DFT results

At the PBE+rVV10L level, D022 NbAl₃ (remark: doubtful) shows a Drude plasma energy (mean over directions) of 1.614 eV, a Drude plasma energy (in the basal plane) of 1.554 eV, a Drude plasma energy (along c) of 1.728 eV and a resistivity times mean free path, ρλ (along c) of 61.03 10⁻¹⁶ Ω m². At the DFT-PBEsol level, β-LiAl in Fd3̄m, #227 (uniaxial strain ε = +1% along [110]) (remark: doubtful) shows a Drude plasma energy (mean over directions) of 3.108 eV and a resistivity times mean free path, ρλ (mean over directions) of 30.41 10⁻¹⁶ Ω m².